First-principles data

Task: estimate the r²SCAN+rVV10 result for Pb₂₁CoV₇O₅₆P₆ (R3, no. 146).
Answer: volume of the conventional unit cell (hexagonal axes, 273 atoms) 3868 Å³

Q: What does PBEsol give for IrHfCa (P4/nmm, no. 129)?
A: The volume of the conventional unit cell is 142.9 Å³ and the number of atoms in the cell is 6.

Task: estimate the r²SCAN result for Zn₃MgCa₃ (C2/m, no. 12).
Answer: volume of the conventional unit cell 722.4 Å³ and number of atoms in the cell 28

Task: estimate the r²SCAN result for Sc₂Mn₅S₈ (I4̄m2, no. 119).
Answer: volume of the conventional unit cell (30 atoms) 687.0 Å³ and volume per atom 22.90 Å³

Q: What does PET-OMat-S (machine-learned potential) give for Sc2IrNi2Pt (P-1)?
A: The volume of the conventional unit cell is 92.47 Å³, the number of atoms in the cell is 6 and the volume per atom is 15.41 Å³.

Task: estimate the PBEsol result for W₂TeMoO₁₂ (Pmmm, no. 47).
Answer: volume of the conventional unit cell (16 atoms) 218.8 Å³

Q: What does PBEsol give for CoBa₃N₂O (P4/mmm, no. 123)?
A: The volume of the conventional unit cell (Z = 1) is 143.7 Å³ and the volume per atom is 20.52 Å³.

Q: What does PET-OMat-S (machine-learned potential) give for SnIn₅Ag₃Au₃Pd₃ (R3, no. 146)?
A: The volume of the conventional unit cell (hexagonal axes) is 937.4 Å³, the number of formula units Z is 3 and the volume per atom is 20.83 Å³.